the rutile-type SnO2(100)–Ag(001) interface was studied in r2SCAN+rVV10, where its interface distance d_int equals 1.97 Å.
Within r2SCAN+rVV10, monolayer InSe contacted by NbN(100) (remark: the sheet didn't stay whole) is found to have a vertical distance between the monolayer and the surface of 2.768 Å, a WF of the contact of 3.183 eV and a vacuum level (VL) shift due to the added sheet of 1.294 eV.
the fluorite-type CaF2(111)–Ba(110) interface was studied in r2SCAN+rVV10, where its interface distance d_int equals 2.70 Å.
the β-YF3-type YF3(001)–Fe(110) interface was studied in r2SCAN+rVV10, where its interface distance d_int equals 1.80 Å.
the rock salt-type CaO(001)–Al3Sc(111) interface was studied in r2SCAN+rVV10, where its interface distance d_int equals 2.50 Å.
Within r2SCAN+rVV10, the aluminium diboride-type YB2(10−11)–Ti(0001) interface is found to have an interface distance d_int of 1.89 Å.